At the derived from HSE06, and from the study of self-trapping (r²SCAN, with the carrier's self-interaction removed), with any spin-orbit correction level, CaTiTeO6 (P312) shows a calculated E_g (incl. any SOC shift) − small electron polaron level depth of 3.20 eV.